We ran PBEsol on Ta4Nb3 [I4/mmm, no. 139] and found that its cell volume V (14 atoms) is 246.3 Å³.